First-principles data

Crystal & Symmetry & Theory & Remark & Result \\
\hline
zinc-blende MgTe & - & r²SCAN+rVV10 & - & unit cell volume 267.3 Å³; number of atoms in the cell 8; volume per atom 33.41 Å³ \\
BeMgCsCl$_5$ & P1, no. 1 & optPBE-vdW & doubtful: it relaxed to a cell whose proportions differ from the given one's by over 8% & conventional cell volume (Z = 1) 224.3 Å³ \\
HoMn2Si2 & I4/mmm & DFT (r2SCAN) & - & volume of the unit cell 156.5 Å³; number of atoms in the cell 10 \\
AlRhNiY$_2$ & Imm2, no. 44 & DFT (r2SCAN) & - & conventional cell volume (Z = 2) 193.8 Å³; volume per atom 19.38 Å³ \\
NbRb$_2$Cl$_6$ & I4/mmm, no. 139 & r²SCAN+rVV10 & - & conventional cell volume (Z = 2) 494.1 Å³ \\
SiNF & Pmn2$_1$, no. 31 & optB86b-vdW & - & unit cell volume 69.42 Å³; number of atoms in the cell 6 \\
NbAlBa$_2$O$_6$ & Fm$\bar{3}$m, no. 225 & MACE-MPA-0 (machine-learned potential) & - & volume of the unit cell (40 atoms) 522.1 Å³; volume per atom 13.05 Å³ \\
RuCo$_3$Sc$_4$C$_8$ & I$\bar{4}$2m, no. 121 & DFT (r2SCAN) & - & unit-cell volume 333.4 Å³; number of formula units Z 2 \\
InTi & P4/mmm, no. 123 & PET-OMAD-S (machine-learned potential) & - & cell volume V 36.90 Å³; number of atoms in the cell 2 \\
Ba3MoS6 & Cmc21 & DFT (r2SCAN) & - & unit-cell volume 1356 Å³; number of formula units Z 4 \\
SnTa$_2$ & P6$_3$/mmc, no. 194 & SevenNet-0 (machine-learned potential) & - & unit cell volume 115.8 Å³; number of atoms in the cell 6 \\
fluorite-type LuH$_2$ & - & revPBE & - & cell volume V (Z = 4) 129.0 Å³ \\
PtMg$_2$Si & P6$_3$/mmc, no. 194 & PET-OMat-S (machine-learned potential) & - & unit cell volume (Z = 2) 137.4 Å³ \\
AgS & P3$_2$, no. 145 & DFT (r2SCAN) & - & unit-cell volume (12 atoms) 256.4 Å³ \\
cubic fluorite SnO$_2$ & - & DFT-PBE & - & unit cell volume (Z = 4) 134.9 Å³ \\
Ni2AuSn & Fm-3m & DFT-PBEsol & - & cell volume (Z = 4) 227.5 Å³; volume per atom 14.22 Å³ \\
ZnHg$_2$Se$_2$Te & I$\bar{4}$m2, no. 119 & Stillinger-Weber (force field) & - & unit-cell volume (12 atoms) 333.7 Å³; volume per atom 27.80 Å³ \\
GaPdRuMn & F$\bar{4}$3m, no. 216 & DFT (r2SCAN) & - & volume of the conventional unit cell (Z = 4) 223.0 Å³; volume per atom 13.94 Å³ \\
GaAsO$_4$ & Imma, no. 74 & r²SCAN+rVV10 & - & cell volume 244.3 Å³; number of formula units Z 4 \\
Ta4Co4Ir5 & I4/m & DFT (r2SCAN) & - & volume of the unit cell (Z = 2) 374.1 Å³; volume per atom 14.39 Å³ \\
Ti$_3$Zr$_2$Ba$_2$O$_{12}$ & R$\bar{3}$, no. 148 & rigid-ion Morse (force field) & - & unit cell volume (hexagonal axes) 755.7 Å³; number of formula units Z 3 \\
RuFeSr$_2$O$_6$ & P4/mmm, no. 123 & DFT (r2SCAN) & - & unit cell volume (Z = 1) 120.8 Å³; volume per atom 12.08 Å³ \\
RuCrTa$_2$ & Fm$\bar{3}$m, no. 225 & GAM & - & cell volume V 244.5 Å³; number of atoms in the cell 16 \\
BiMgSrH & P4/nmm, no. 129 & hybrid DFT (HSE06) & - & unit cell volume 192.9 Å³; number of atoms in the cell 8 \\